Calculated properties

Crystal  Space group  Method  Calculated Eg [eV]
C11H15N3O6S  P21  HSE06  4.8
BaAu2SnTe4 (barium gold tin telluride)  #114  DD-RSH-CAM with spin-orbit coupling  1.5
K10Cd4Si4S17  R3c  HSE06  3.7
Li2CuAs (lithium copper arsenide)  #216  DD-r2SCANH with spin-orbit coupling  1.4
SbAtBr2  #12  HSE06  2.2
C30H34  #2  HSE06  2.2
Mo4O24P5  #9  r2SCAN+U  1.2
LiAc2IrO6 (lithium actinium iridium oxide)  #14  r2SCAN  0.0